First-principles data

Within r2SCAN+rVV10 with HSE06 band edges, Te vacancy in PbSnTe2 [R3m] (site 3a at 0 0 0.77, in the growth that favours it most) (remark: further charges may be stable) is found to have a formation energy (E$_{F}$ = E$_{g}$/2) of 1.54 eV.

Within r2SCAN, V$_{6}$AuSn [Amm2, no. 38] is found to have a number of electrons in occupied 3d states per V atom of 4.0, a V 3d-band center vs. E$_{F}$ (occupied states) of -1.65 eV, a number of electrons in occupied 5d states per Au atom of 9.5, an Au 5d-band center vs. E$_{F}$ (occupied states) of -5.39 eV, a number of electrons in occupied 5s states per Sn atom of 1.4 and a Sn 5s-band center vs. E$_{F}$ (occupied states) of -8.60 eV.